compound, space group, theory, remark, result
MgHg3O4, #5, r2SCAN+rVV10, -, unit-cell volume (32 atoms) 444.8 Å³; volume per atom 13.90 Å³
PbSi5Ge6, #8, r2SCAN, -, conventional cell volume (24 atoms) 545.4 Å³; volume per atom 22.72 Å³
LuCoO3, #185, r2SCAN+U, -, volume of the unit cell 351.3 Å³; number of atoms in the cell 30
Cu2SiSe3, Cc, PBEsol, -, cell volume V (24 atoms) 486.2 Å³
rutile WO2, P42/mnm, LDA, -, volume of the conventional unit cell (6 atoms) 64.87 Å³
Au2Ag3In5Bi2, #8, PBEsol, -, volume of the unit cell 555.6 Å³; number of formula units Z 2
rutile HfO2, P42/mnm, PET-MAD-S 1.6 (machine-learned potential), -, conventional cell volume (Z = 2) 75.16 Å³
B2 MgAg, Pm-3m, r2SCAN, -, unit cell volume (Z = 1) 36.06 Å³; volume per atom 18.03 Å³
Th3B2C3, P2/m, PBEsol, -, volume of the conventional unit cell 123.5 Å³; number of formula units Z 1; volume per atom 15.44 Å³
Sr5S4Se, C2/m, r2SCAN+D3(BJ)-ATM, -, cell volume V 556.7 Å³; number of atoms in the cell 20
BaAg2TiF8, #10, optB88-vdW, -, volume of the unit cell (Z = 1) 193.1 Å³
Ca2Rh2ZnSn3, #8, r2SCAN, -, cell volume (Z = 2) 342.4 Å³
Hg2TeO5, #15, r2SCAN, -, conventional cell volume (Z = 4) 429.8 Å³
AgWO3, #221, PBE, -, unit cell volume (5 atoms) 60.04 Å³
HgCd3O4, #47, r2SCAN+D3(BJ)+SOC, -, unit-cell volume 105.6 Å³; number of formula units Z 1
Zr4Pd4In2BiSb, I-4, HSE06, -, volume of the conventional unit cell (Z = 2) 517.1 Å³; volume per atom 21.54 Å³
BaCN2, #194, PBEsol, -, cell volume (8 atoms) 159.3 Å³
Mg2ZrTiS6, #146, PET-OMAD-S (machine-learned potential), -, unit cell volume (hexagonal axes) 589.6 Å³; number of atoms in the cell 30
SrBaTi2O6, #38, rigid-ion Morse (force field), doubtful, volume of the unit cell 249.0 Å³; number of formula units Z 2
low-temperature orthorhombic NaCN, Pmmn, PET-MAD-S 1.6 (machine-learned potential), -, cell volume (Z = 2) 94.00 Å³
AgHfNbC, #10, PBEsol, -, conventional cell volume (8 atoms) 124.0 Å³; volume per atom 15.49 Å³
Zn4S3Te, #8, PET-MAD-S 1.6 (machine-learned potential), -, unit cell volume 347.6 Å³; number of formula units Z 2
InAl3P4, #38, PET-OMat-S (machine-learned potential), -, unit cell volume 354.3 Å³; number of formula units Z 2
Bi3SbS2Te4, Cm, PET-OMat-S (machine-learned potential), doubtful: it relaxed to a cell whose proportions differ from the given one's by over 8%, unit cell volume (20 atoms) 699.9 Å³
BaPtH4, #71, r2SCAN+rVV10, -, volume of the unit cell (12 atoms) 166.4 Å³
CaCrF6, #148, r2SCAN+rVV10, -, "cell volume V (hexagonal axes, Z = 3) 320.1 Å³"
CdPbP2, I-42d, LDA, -, unit-cell volume (16 atoms) 412.0 Å³
CsRbPdC2, #156, PBEsol, -, volume of the conventional unit cell (Z = 1) 135.5 Å³
fcc Ru, -, PBE, -, volume of the conventional unit cell (4 atoms) 55.28 Å³; volume per atom 13.82 Å³
Cu2GeSe3, Cc, PBEsol, -, conventional cell volume 508.7 Å³; number of formula units Z 4
AuCu4, #87, HISS, -, conventional cell volume (10 atoms) 131.6 Å³; volume per atom 13.16 Å³
InSn2, I4/mmm, LDA, -, volume of the conventional unit cell 153.4 Å³; number of formula units Z 2; volume per atom 25.56 Å³